Simulation summary

* Mn₄SbAs₃ (space group P6̄m2, #187): DFT (r2SCAN) magnetic moment 14.83 μB/formula unit
* Li3PuAs2 (space group P-3m1): DFT (r2SCAN) total spin moment 5.00 μB/formula unit
* Au4MoTe4 (space group Pca21): r2SCAN+rVV10 net moment 0.00 μB/formula unit
* RbKLi₂O₂ (space group P4/nmm, #129): DFT (r2SCAN) net moment 0.00 μB per formula unit
* Nb₂₂Se₅S₆ (space group C2/m, #12): r2SCAN+rVV10 magnetic moment 0.00 μB/formula unit
* NbMoCN (space group Pmm2): DFT (r2SCAN) net moment 0.00 μB/formula unit
* LiIn2AsTe2 (space group I-4m2): r2SCAN+rVV10 net magnetic moment 0.00 μB per formula unit
* Ag2BeSnTe4 (space group I-42m): HSE06+D3 total spin moment per formula unit 0.00 μB
* Ge₃W₄Te₈I₆ (space group P312, #149): r2SCAN+rVV10 magnetic moment 0.00 μB/formula unit
* olivine lithium manganese phosphate: DFT (r2SCAN) net magnetic moment 0.00 μB/formula unit
* Ba2UNiO6 (space group Fm-3m): LDA+U total spin moment 2.0 μB/formula unit
* Y2Mn2O7 (space group Fd-3m): PBE+U magnetic moment 6.00 μB/formula unit
* CaV₂O(PO₄)₂ (space group Pnma, #62): r2SCAN+U (remark: the magnetic order is undecided) net magnetic moment 4.00 μB per formula unit
* CePtSi₂ (space group Cmcm, #63): DFT (r2SCAN) total magnetic moment 0.00 μB/formula unit
* Mn₂NbS₆ (space group C2/m, #12): r2SCAN+rVV10 net moment 5.23 μB/formula unit
* hexagonal tantalum diboride: DFT-PBEsol net moment 0.00 μB per formula unit
* CoFeNi₆ (space group Cmmm, #65): DFT-PBEsol (remark: another spin order may be lower) magnetic moment 8.46 μB/formula unit
* SrYGaTe₄ (space group P3̄1m, #162): DFT (r2SCAN) magnetic moment per formula unit 0.00 μB
* CaMn2Sb2 (space group P-3m1): r2SCAN+rVV10 magnetic moment 0.00 μB per formula unit
* PbYbF6 (space group C2/m): DFT (r2SCAN) total magnetic moment 1.00 μB per formula unit
* NiC₂N₂Se₂ (space group C2/m, #12): DFT (LDA) (remark: another spin order may be lower) total magnetic moment 1.73 μB per formula unit
* LaPtIn (space group P6̄2m, #189): r2SCAN+rVV10 total spin moment 0.00 μB/formula unit
* K4Zn4BiP3 (space group Pmm2): DFT (r2SCAN) total magnetic moment per formula unit 0.00 μB
* Co8Fe5RuNi2 (space group Fmm2): HSE12s (remark: another spin order may be lower) net magnetic moment per formula unit 34.59 μB
* Mn₄Ru₂SiGe (space group P4̄m2, #115): DFT-PBE (remark: doubtful; another spin order may be lower) magnetic moment 4.03 μB/formula unit
* MnFe2Pt3Ni6 (space group Pmm2): LAK (remark: another spin order may be lower) magnetic moment per formula unit 16.17 μB
* Sr3Ag2Ge2Te (space group P63/mmc): DFT (r2SCAN) magnetic moment 0.00 μB per formula unit
* La2SbN (space group P21/m): DFT (r2SCAN) net moment 0.00 μB per formula unit
* Sc₂MgZrAs₄ (space group I4/mmm, #139): DFT (r2SCAN) total magnetic moment per formula unit 0.00 μB
* MnPd2Au (space group Fm-3m): TM (remark: other calculations of this phase find no net moment) magnetic moment per formula unit 4.59 μB
* GaAl₃O₆ (space group P2₁/m, #11): DFT (r2SCAN) net magnetic moment 0.00 μB/formula unit
* AcTeBr (space group P4/nmm): DFT (r2SCAN) magnetic moment per formula unit 0.00 μB